formula; space group; system; functional; remark; result
BaZn3Sn4O12; Im-3; Al on Sn's site, in the growth that favours it most; r2SCAN with HSE06 band edges; -; "ΔEf(q = +3) with the Fermi energy at the VBM 0.00 eV; ΔEf(q = +2) with the Fermi energy at the VBM 0.57 eV; ΔEf(q = 0) with the Fermi energy at the VBM 2.23 eV; ΔEf(q = -1) with the Fermi energy at the VBM 3.26 eV"
barium lanthanum tantalum oxide Ba2LaTaO6; P21/c; missing barium atom (v_Ba), in the growth limit that most favours this defect; r2SCAN with HSE06 band edges; further charges may be stable; "ΔEf(q = +2) with the Fermi energy at the VBM 1.96 eV; ΔEf(q = 0) with the Fermi energy at the VBM 3.54 eV; ΔEf(q = -1) with the Fermi energy at the VBM 4.32 eV; ΔEf(q = -2) with the Fermi energy at the VBM 5.43 eV"